DFT results

With HSEsol, we obtain for LiAlSe2 (Pmc21) a total magnetic moment per formula unit of 0.00 μB.
Calculations on tetragonal Br2 Cl4 Cs2 Ir1 (I4/mmm, No. 139) with DFT-PBEsol (remark: another spin order may be lower) yield a total spin moment of 0.99 μB/formula unit.